Calculated properties

According to r2SCAN meta-GGA, Rh3 Zn8 (C2/m) has a wavelength of the dip in R(λ) of 400 nm and a reflectivity at the dip of 42 %. At the r2SCAN+D3 level, a-Se<sub>48</sub>Ge<sub>39</sub>Si<sub>13</sub> (remark: a learned potential made the glass) shows a ΔE<sub>f</sub> of -0.145 eV per atom. At the r2SCAN meta-GGA level, B6 In4 O15 (R3) shows a mean net atomic charge of In from Bader analysis of 2.05 e, a mean net atomic charge of B from Bader analysis of 2.43 e and a mean net atomic charge of O from Bader analysis of -1.52 e. According to r2SCAN meta-GGA, Sc2 Se3 (Fddd) has a vibrational free energy at 50 K of 30 meV/atom, a vibrational free energy at 100 K of 26 meV/atom, a vibrational free energy at 200 K of 8 meV/atom, a vibrational free energy at 298 K of -22 meV/atom, a vibrational free energy at 600 K of -157 meV/atom and a vibrational free energy at 1000 K of -394 meV/atom. According to r2SCAN meta-GGA, Au1 La2 Li1 O2 Se2 (P-4m2) has a lowest Γ-point phonon frequency excluding acoustic modes (imaginary reported as negative) of 18.90 cm-1, a relative permittivity ε<sub>r</sub> (electronic contribution, averaged over directions) of 6.844 and a n<sub>avg</sub> (long-wavelength limit, mean over directions) of 2.616. At the r2SCAN meta-GGA level, SrMg3Si2 (Pn-3m) shows an atomic volume of 25.8 Å³ per atom. According to CHGNet 0.3.0 (machine-learned potential), Cu1 Fe2 O8 Sr3 (Pmmm) has a G<sub>Hill</sub> of 41.36 GPa, a Hill Young's modulus E<sub>H</sub> of 109.9 GPa, a polycrystalline Poisson's ratio ν (Hill average) of 0.328, a polycrystalline longitudinal elastic wave velocity v<sub>l</sub> of 5.528 km s⁻¹, a polycrystalline shear wave velocity of 2.794 km s⁻¹ and a Debye temperature from elastic constants of 400.0 K. At the r2SCAN meta-GGA level, Au1 Mg11 Y1 (C2/m) shows a per-atom electron population of the occupied Y(4d) states of 2.7, a centre of gravity of the occupied Y 4d states with respect to the Fermi energy of -1.13 eV, a per-atom electron population of the occupied Au(5d) states of 9.8 and a centre of gravity of the occupied Au 5d states with respect to the Fermi energy of -5.08 eV. According to r2SCAN meta-GGA, Au1 Ga5 Sr2 (Cmcm) has a bare Drude plasma energy of 3.46 eV, a minimum unscreened plasma energy over polarizations of 2.64 eV, an energy of the lowest plasmon mode of 12.31 eV, a −ε<sub>1</sub>/ε<sub>2</sub> at 633 nm of 0.10, a solar absorptance α<sub>s</sub> (opaque) of 38 % and a luminous transmittance of a 10 nm thick film of 21 %. According to r2SCAN meta-GGA, C1 Sc2 Ti1 Zn1 (P4/mmm) has a per-atom electron population of the occupied C(2p) states of 3.5 and a centre of gravity of the occupied C 2p states with respect to the Fermi energy of -2.78 eV. At the r2SCAN meta-GGA level, Bi1 La2 O5 (C2) shows a distance to the convex hull of 109 meV/atom, an E<sub>coh</sub> of 5.74 eV per atom, a calculated density of 6.95 g/cm³ and a ΔE<sub>f</sub> with SOC of -2.644 eV per atom. According to PET-OMat-S (machine-learned potential), Al2 C2 Mo5 N1 (R-3m) has an E<sub>form</sub> of -0.16 eV per atom.